DFT results

We ran r2SCAN+rVV10 on LiTl₂BSe₄ (I-4, tetragonal) and found that its zz component of the Li electric-field-gradient tensor in its principal axis system is 0.126 ×10²¹ V/m², its EFG asymmetry parameter η at the Li site is 0.00, its absolute value of eQV_zz/h at the lithium nucleus is 0.122 MHz, its maximum lithium nuclear quadrupole resonance (NQR) frequency is 0.061 MHz, its zz component of the B electric-field-gradient tensor in its principal axis system is 0.08 ×10²¹ V/m² and its EFG asymmetry parameter η at the B site is 0.00.
We ran r2SCAN meta-GGA on CeBi2Cu2O4S2 (I4/mmm) and found that its zz component of the S electric-field-gradient tensor in its principal axis system is -1.73 ×10²¹ V/m², its EFG asymmetry parameter η at the S site is 0.06, its absolute value of eQV_zz/h at the sulfur nucleus is 2.90 MHz and its maximum sulfur nuclear quadrupole resonance (NQR) frequency is 1.45 MHz.
We ran r2SCAN+rVV10 on CaB₂Se₆ (Cmce, orthorhombic) and found that its zz component of the Ca electric-field-gradient tensor in its principal axis system is 2.46 ×10²¹ V/m², its EFG asymmetry parameter η at the Ca site is 0.44, its absolute value of eQV_zz/h at the calcium nucleus is 2.42 MHz, its maximum calcium nuclear quadrupole resonance (NQR) frequency is 0.509 MHz, its zz component of the B electric-field-gradient tensor in its principal axis system is -0.31 ×10²¹ V/m² and its EFG asymmetry parameter η at the B site is 0.93.
When La₅Ga₂P (Pnma, orthorhombic) is calculated with r2SCAN meta-GGA, the zz component of the Ga electric-field-gradient tensor in its principal axis system is 3.05 ×10²¹ V/m², the EFG asymmetry parameter η at the Ga site is 0.65, the absolute value of eQV_zz/h at the gallium nucleus is 12.6 MHz, the maximum gallium nuclear quadrupole resonance (NQR) frequency is 6.74 MHz, the zz component of the P electric-field-gradient tensor in its principal axis system is 1.65 ×10²¹ V/m² and the EFG asymmetry parameter η at the P site is 0.57.
When YSbO₄ (I4₁/a, tetragonal) is calculated with r2SCAN meta-GGA, the zz component of the Y electric-field-gradient tensor in its principal axis system is -0.22 ×10²¹ V/m², the EFG asymmetry parameter η at the Y site is 0.00, the zz component of the Sb electric-field-gradient tensor in its principal axis system is 8.97 ×10²¹ V/m², the EFG asymmetry parameter η at the Sb site is 0.00, the absolute value of eQV_zz/h at the antimony nucleus is 118 MHz and the maximum antimony nuclear quadrupole resonance (NQR) frequency is 35.3 MHz.
When Zr6NiZn2 (P-62m) is calculated with r2SCAN meta-GGA, the zz component of the Ni electric-field-gradient tensor in its principal axis system is 8.42 ×10²¹ V/m², the EFG asymmetry parameter η at the Ni site is 0.00, the absolute value of eQV_zz/h at the nickel nucleus is 33.0 MHz, the maximum nickel nuclear quadrupole resonance (NQR) frequency is 16.5 MHz, the zz component of the Zn electric-field-gradient tensor in its principal axis system is 6.41 ×10²¹ V/m² and the EFG asymmetry parameter η at the Zn site is 0.00.
We ran r2SCAN meta-GGA on CaMgS2 (Cmcm) and found that its zz component of the Ca electric-field-gradient tensor in its principal axis system is -0.77 ×10²¹ V/m², its EFG asymmetry parameter η at the Ca site is 0.91, its absolute value of eQV_zz/h at the calcium nucleus is 0.757 MHz, its maximum calcium nuclear quadrupole resonance (NQR) frequency is 0.148 MHz, its zz component of the Mg electric-field-gradient tensor in its principal axis system is -1.54 ×10²¹ V/m² and its EFG asymmetry parameter η at the Mg site is 0.01.
We ran r2SCAN meta-GGA on CaBiSbO₆ (P-31c, trigonal) and found that its zz component of the Ca electric-field-gradient tensor in its principal axis system is -0.35 ×10²¹ V/m², its EFG asymmetry parameter η at the Ca site is 0.00, its absolute value of eQV_zz/h at the calcium nucleus is 0.344 MHz, its maximum calcium nuclear quadrupole resonance (NQR) frequency is 0.074 MHz, its zz component of the Bi electric-field-gradient tensor in its principal axis system is 16.4 ×10²¹ V/m² and its EFG asymmetry parameter η at the Bi site is 0.00.
We ran r2SCAN meta-GGA on Li₂P₂S₆ (C2/m, monoclinic) and found that its zz component of the Li electric-field-gradient tensor in its principal axis system is 0.155 ×10²¹ V/m², its EFG asymmetry parameter η at the Li site is 0.11, its absolute value of eQV_zz/h at the lithium nucleus is 0.150 MHz, its maximum lithium nuclear quadrupole resonance (NQR) frequency is 0.075 MHz, its zz component of the P electric-field-gradient tensor in its principal axis system is -4.36 ×10²¹ V/m² and its EFG asymmetry parameter η at the P site is 0.62.
We ran r2SCAN+rVV10 on Ba₂CuPaS₅ (Cmc2₁, orthorhombic) and found that its zz component of the Cu electric-field-gradient tensor in its principal axis system is -4.19 ×10²¹ V/m², its EFG asymmetry parameter η at the Cu site is 0.87, its absolute value of eQV_zz/h at the copper nucleus is 22.3 MHz and its maximum copper nuclear quadrupole resonance (NQR) frequency is 12.5 MHz.
When Mg₆CuAg (I4/mmm, tetragonal) is calculated with r2SCAN meta-GGA, the zz component of the Cu electric-field-gradient tensor in its principal axis system is 0.78 ×10²¹ V/m², the EFG asymmetry parameter η at the Cu site is 0.00, the absolute value of eQV_zz/h at the copper nucleus is 4.14 MHz, the maximum copper nuclear quadrupole resonance (NQR) frequency is 2.07 MHz, the zz component of the Ag electric-field-gradient tensor in its principal axis system is 1.96 ×10²¹ V/m² and the EFG asymmetry parameter η at the Ag site is 0.00.
We ran r2SCAN meta-GGA on ZrTa₂Ga₂ (P4/mbm, tetragonal) and found that its zz component of the Zr electric-field-gradient tensor in its principal axis system is 0.61 ×10²¹ V/m², its EFG asymmetry parameter η at the Zr site is 0.00, its absolute value of eQV_zz/h at the zirconium nucleus is 2.58 MHz, its maximum zirconium nuclear quadrupole resonance (NQR) frequency is 0.774 MHz, its zz component of the Ta electric-field-gradient tensor in its principal axis system is -8.68 ×10²¹ V/m² and its EFG asymmetry parameter η at the Ta site is 0.04.